First-principles data

Task: estimate the HSE06 result for a tin–vacancy defect pair (Sn_Hf–V_O) in monoclinic HfO2 (space group P21/c, monoclinic).
Answer: metastable transition level above valence band (+2/+1) 3.30 eV, metastable transition level below conduction band (+2/+1) 2.39 eV, metastable transition level above valence band (+1/0) 2.74 eV and metastable transition level below conduction band (+1/0) 2.95 eV